Q: What does r2SCAN+rVV10 give for Cu<sub>3</sub>KS<sub>2</sub> [P-3m1]?
A: The pressure coefficient of the mean refractive index is 64.97 10⁻³ per GPa, the maximum stress-optic coefficient is 57.5 per TPa, the maximum acousto-optic figure of merit M<sub>2</sub> for longitudinal waves is 166.02 10⁻¹⁵ s³/kg and the max. Brillouin FOM (n⁷p²/ρv) is 2646.8 10⁻⁹ m² s/kg.

Q: What does GGA-PBE give for C<sub>3</sub>Ce<sub>2</sub> [I-43d]?
A: The modulus of rigidity is 70.5 GPa and the E is 176 GPa.

Q: What does GGA-PBE give for cubic perovskite CaH<sub>3</sub>Pd?
A: The ΔE<sub>f</sub> is -0.5 eV per atom.

Task: estimate the DFT-LDA result for EuGaIrSn [Amm2].
Answer: net magnetization 1.7 Bohr magnetons per atom

Task: estimate the GGA-PBE result for cubic perovskite Cl<sub>3</sub>MnTl.
Answer: ΔE<sub>f</sub> -1.1 eV per atom

Q: What does r2SCAN with the coupling to phonons give for COsTc<sub>2</sub> [P-6m2]?
A: The electronic heat capacity coefficient γ<sub>el</sub> (r2SCAN functional) is 6.03 mJ/(mol K²).

Q: What does r2SCAN+rVV10 give for BInLa<sub>3</sub> [Pm-3m]?
A: The net magnetization is 0.0 Bohr magnetons per atom.

Q: What does r²SCAN give for Ca3Pt2Cu2Si4 [Immm]?
A: The ΔE<sub>f</sub> is -0.7 eV per atom.

Task: estimate the GGA-PBEsol result for KCr4S8 [P-6m2].
Answer: net magnetization 0.1 Bohr magnetons per atom

Q: What does PET-OMAD-S (machine-learned potential) give for the (001) surface of epsilon-Ti2N [P42/mnm] (6.0 Å film)?
A: The surface formation energy is 2.7 J m⁻².

Task: estimate the PBE force theorem, mean field result for Mn3FeSb4 [Cmce] (transition: Curie).
Answer: mean-field Curie temperature from the magnetic force theorem 537 K

Q: What does r²SCAN give for AlTi<sub>3</sub>Zn [I4mm]?
A: The average volume per atom is 16 Å^3/atom.

Task: estimate the r²SCAN result for cubic AsB (-2.4% biaxial strain in the (111) plane).
Answer: hole effective mass m<sub>h</sub>* harmonically averaged over directions 0.227 m_0, total energy per atom referenced to zero strain 20.18 meV/atom and ⟨σ<sub>∥</sub>⟩ (tension positive) -10.21 GPa

Task: estimate the GGA-PBEsol result for CSVW [R3m].
Answer: softest optical mode frequency at q = 0 (negative if unstable) 169.1 cm⁻¹

Q: What does r²SCAN give for Ca<sub>2</sub>N<sub>2</sub>Y [R3m]?
A: The net magnetization is 0.0 Bohr magnetons per atom.

Task: estimate the r²SCAN result for Y2Fe3Si [P63/mmc].
Answer: highest magnetic moment on any atom 2.56 μ_B, net magnetization 0.00 T, abs(P(E<sub>F</sub>)) 0.0 % and ferromagnetic stabilization energy relative to the lowest competing magnetic order -90 meV per magnetic atom